{"compound": "Mn4Ga2CN", "space_group": "P-3m1", "method": "r²SCAN", "intraband plasma frequency [eV]": 2.79, "Fermi velocity v_F (rms) [×10⁵ m/s]": 3.88, "ρ_0λ product [×10⁻¹⁶ Ω m²]": 27.0, "minimum unscreened plasma frequency [eV]": 0.96, "maximum plasma frequency [eV]": 3.35, "ρλ product along the best axis [×10⁻¹⁶ Ω m²]": 19.1}
{"compound": "CaMg2Au2In2", "space_group": "R-3m", "method": "r²SCAN", "interband imaginary permittivity ε″ at 0.5 eV": 62, "interband imaginary permittivity ε″ at 0.75 eV": 51, "interband imaginary permittivity ε″ at 1 eV": 26, "interband imaginary permittivity ε″ at 1.25 eV": 19, "interband imaginary permittivity ε″ at 1.5 eV": 12, "interband imaginary permittivity ε″ at 2 eV": 8.0}